Within HSE, rubidium ditungstate (Rb2W2O7) (P21/c) is found to have a calculated Eg (direct) of 4.50 eV, a calculated band gap with SOC of 3.90 eV and a calculated minimum direct band gap with spin-orbit coupling of 4.47 eV.